Q: What does r2SCAN meta-GGA give for tetragonal IrIn6 (space group P4/mmm) (biaxially strained by +1.5% in the (110) plane)?
A: The energy relative to the unstrained cell is 0.996 meV/atom and the mean in-plane stress, positive in tension is 0.783 GPa.

Task: estimate the r2SCAN meta-GGA result for tetragonal Pb4SnS3Se2 (space group I4/mmm) (biaxially strained by +1.2% in the (110) plane).
Answer: energy relative to the unstrained cell 3.243 meV/atom and mean in-plane stress, positive in tension 1.582 GPa

Task: estimate the PBEsol+D3(BJ) result for rhombohedral ordered Mg0.5Cd0.5S (space group R3m) (biaxially strained by +1.5% in the (0001) plane).
Answer: energy relative to the unstrained cell 3.117 meV/atom and mean in-plane stress, positive in tension 1.445 GPa

Q: What does PET-OMat-S (machine-learned potential) give for tetragonal SrHfO3 (space group I4/mcm) (-1.5% biaxial strain in the (110) plane)?
A: The energy relative to the unstrained cell is 7.504 meV/atom and the mean in-plane stress, positive in tension is -5.920 GPa.

Q: What does EAM (force field) give for WMo2Ni2 (space group I4mm) (-1.6% uniaxial strain along [001]) (remark: doubtful: it relaxed to a cell whose proportions differ from the given one's by over 8%)?
A: The energy relative to the unstrained cell is 2.034 meV/atom and the uniaxial stress, positive in tension is -2.901 GPa.

Task: estimate the r2SCAN meta-GGA result for orthorhombic Ag3PS4 (space group Pmn21) (biaxially strained by +0.5% in the (100) plane).
Answer: energy relative to the unstrained cell 0.244 meV/atom and mean in-plane stress, positive in tension 0.362 GPa

Q: What does DFT (PBEsol) give for MgCd2WO6 (space group R3) (+1.5% shear strain between [0001] and [11-20])?
A: The energy relative to the unstrained cell is 0.532 meV/atom and the shear stress is 0.983 GPa.

Task: estimate the GAM result for Hg2MgSTe2 (space group I-4m2) (-1% biaxial strain in the (110) plane).
Answer: energy relative to the unstrained cell 0.877 meV/atom and mean in-plane stress, positive in tension -0.367 GPa

Task: estimate the SevenNet-0 (machine-learned potential) result for orthorhombic Ti5Nb (space group Amm2) (-2% uniaxial strain parallel to [001]) (remark: doubtful).
Answer: energy relative to the unstrained cell 0.593 meV/atom and uniaxial stress, positive in tension -0.523 GPa

Task: estimate the PET-MAD-S 1.6 (machine-learned potential) result for MgCu2SiSSe3 (space group Cm) (+1.6% biaxial strain in the (001) plane, other dimensions held).
Answer: energy relative to the unstrained cell 4.681 meV/atom and mean in-plane stress, positive in tension 2.164 GPa

Q: What does DFT (PBEsol) give for post-perovskite MgGeO3 (+2.25% uniaxial strain parallel to [010])?
A: The energy relative to the unstrained cell is 4.345 meV/atom and the uniaxial stress, positive in tension is 6.738 GPa.

Q: What does DFT (PBEsol) give for RuIn3 (space group P42/mnm) (+1.5% biaxial strain in the (110) plane)?
A: The energy relative to the unstrained cell is 4.956 meV/atom and the mean in-plane stress, positive in tension is 2.545 GPa.

Task: estimate the r2SCAN meta-GGA result for orthorhombic RbBeCl3 (space group Cmc21) (+0.8% uniaxial strain parallel to [001]).
Answer: energy relative to the unstrained cell 0.188 meV/atom and uniaxial stress, positive in tension 0.278 GPa

Task: estimate the PBEsol+D3 result for orthorhombic InS (space group Pnnm) (biaxially strained by -0.5% in the (001) plane) (remark: doubtful: it relaxed to a cell whose proportions differ from the given one's by over 8%).
Answer: energy relative to the unstrained cell 0.365 meV/atom and mean in-plane stress, positive in tension -0.541 GPa

Q: What does DFT (PBEsol) give for cubic Fe6PtPd (space group Fm-3m) (uniaxial ε_[001] = +1.5%, ε_⊥ = 0)?
A: The energy relative to the unstrained cell is 1.821 meV/atom and the uniaxial stress, positive in tension is 3.433 GPa.

Task: estimate the DFT (PBEsol) result for cubic MgSc2S4 (space group Fd-3m) (-1.5% uniaxial strain parallel to [001]).
Answer: energy relative to the unstrained cell 0.602 meV/atom and uniaxial stress, positive in tension -0.566 GPa

Q: What does r2SCAN meta-GGA give for RbLi2SbBr6 (space group R-3) (+0.8% biaxial strain in the (0001) plane)?
A: The energy relative to the unstrained cell is 0.457 meV/atom and the mean in-plane stress, positive in tension is 0.261 GPa.

Task: estimate the PET-OMAD-S (machine-learned potential) result for Cd3HgS4 (space group Amm2) (+1.5% biaxial strain in the (010) plane).
Answer: energy relative to the unstrained cell 2.825 meV/atom and mean in-plane stress, positive in tension 1.159 GPa

Task: estimate the N12 result for open-framework Si (Si24) (space group Cmcm) (+2.25% shear strain between [010] and [100]).
Answer: energy relative to the unstrained cell 1.624 meV/atom and shear stress 1.122 GPa

Q: What does SevenNet-l3i5 (machine-learned potential) give for triclinic HfNb3In2 (space group P1) ((001) in-plane biaxial strain of -3%, no out-of-plane cell relaxation)?
A: The energy relative to the unstrained cell is 33.17 meV/atom and the mean in-plane stress, positive in tension is -9.658 GPa.

Q: What does SevenNet-l3i5 (machine-learned potential) give for SnPtO4 (space group Cmmm) (-0.75% biaxial strain in the (100) plane)?
A: The energy relative to the unstrained cell is 2.166 meV/atom and the mean in-plane stress, positive in tension is -3.927 GPa.

Q: What does PET-OMAD-S (machine-learned potential) give for HfZr2Mg3 (space group I4/mmm) (-3% biaxial strain in the (110) plane)?
A: The energy relative to the unstrained cell is 3.582 meV/atom and the mean in-plane stress, positive in tension is -0.564 GPa.

Task: estimate the MACE-MPA-0 (machine-learned potential) result for orthorhombic BaSr3O3 (space group Imm2) ((001) in-plane biaxial strain of +1%, no out-of-plane cell relaxation).
Answer: energy relative to the unstrained cell 1.163 meV/atom and mean in-plane stress, positive in tension 0.630 GPa

Q: What does rVV10 give for triclinic AgSb2F12 (space group P-1) ((001) in-plane biaxial strain of +1.6%, no out-of-plane cell relaxation)?
A: The energy relative to the unstrained cell is 0.880 meV/atom and the mean in-plane stress, positive in tension is 0.630 GPa.

Q: What does SOGGA11 give for tetragonal NbAs (space group I41md) (biaxially strained by -2.4% in the (100) plane)?
A: The energy relative to the unstrained cell is 16.54 meV/atom and the mean in-plane stress, positive in tension is -5.883 GPa.

Q: What does r2SCAN meta-GGA give for orthorhombic ordered Hf0.5Ti0.5GeO4 (space group Imm2) (biaxially strained by -0.75% in the (001) plane)?
A: The energy relative to the unstrained cell is 1.712 meV/atom and the mean in-plane stress, positive in tension is -2.994 GPa.

Q: What does SevenNet-l3i5 (machine-learned potential) give for orthorhombic V4NiPd (space group Cmmm) (biaxially strained by +3% in the (001) plane)?
A: The energy relative to the unstrained cell is 9.137 meV/atom and the mean in-plane stress, positive in tension is 3.775 GPa.

Q: What does r2SCAN meta-GGA give for tetragonal B2NP (space group P-4m2) (biaxially strained by -1.2% in the (110) plane)?
A: The energy relative to the unstrained cell is 4.732 meV/atom and the mean in-plane stress, positive in tension is -7.134 GPa.

Q: What does r2SCAN meta-GGA give for tetragonal Ba2ScTaO6 (space group P4/mmm) (-1.5% uniaxial strain parallel to [001])?
A: The energy relative to the unstrained cell is 2.735 meV/atom and the uniaxial stress, positive in tension is -3.830 GPa.

Task: estimate the r2SCAN meta-GGA result for ScInN2 (space group R-3m) (+0.8% biaxial strain in the (0001) plane).
Answer: energy relative to the unstrained cell 1.961 meV/atom and mean in-plane stress, positive in tension 3.544 GPa

Task: estimate the GFN1-xTB (tight binding) result for rock-salt TiN (biaxially strained by -1.2% in the (111) plane).
Answer: energy relative to the unstrained cell 2.887 meV/atom and mean in-plane stress, positive in tension -4.852 GPa

Q: What does MACE-MPA-0 (machine-learned potential) give for GeS2 (space group I-42d) (-2.4% uniaxial strain along [110])?
A: The energy relative to the unstrained cell is 0.994 meV/atom and the uniaxial stress, positive in tension is -0.540 GPa.